Computed values

r2SCAN gives CdZn₂SSe₂ (Imm2) a unit cell volume of 282.7 Å³, a number of atoms in the cell of 12 and a volume per atom of 23.55 Å³.

PET-OMAD-S (machine-learned potential) predicts that Zn₃Hg₃S₃TeSe₂ (P31m) has a unit cell volume (Z = 1) of 295.5 Å³.

PBEsol predicts that BaAgN₂ (P4/mmm) has a cell volume V (4 atoms) of 66.97 Å³.

r2SCAN+rVV10 gives Cs₂GaNpCl₆ (Fm3̄m) a volume of the conventional unit cell (40 atoms) of 1378 Å³.

r2SCAN predicts that Bi₂O₃ (Pa3̄) has a cell volume V of 1457 Å³ and a number of formula units Z of 16.

PET-OMAD-S (machine-learned potential) predicts that V₃WCN₂ (Imm2) has a volume of the conventional unit cell (Z = 2) of 136.9 Å³.

EAM (force field) gives PtAu (P6̄m2) (remark: doubtful: it relaxed to a cell whose proportions differ from the given one's by over 8%) a unit cell volume (Z = 1) of 34.27 Å³.

MS2 predicts that TaNbO₅ (Cm) has a cell volume of 249.7 Å³ and a number of atoms in the cell of 14.

r2SCAN gives Y₃NbO₇ (R3̄m) a cell volume V (hexagonal axes, Z = 6) of 860.6 Å³.

PBE gives U6Ni (I4/mcm) a unit cell volume of 545.4 Å³ and a number of formula units Z of 4.

r2SCAN+rVV10 gives SrPtIn (Pnma) a unit cell volume of 289.1 Å³ and a number of atoms in the cell of 12.

r2SCAN gives SrBi₂O₆ (P3̄1m) a volume of the unit cell (Z = 1) of 144.3 Å³.